DFT results

Crystal; Space group; Theory; Result
ZnTe; P6422; WC; "unit cell volume (Z = 3) 154.7 Å³; volume per atom 25.78 Å³"
cubic strontium stannate; -; r2SCAN; cell volume V (5 atoms) 67.22 Å³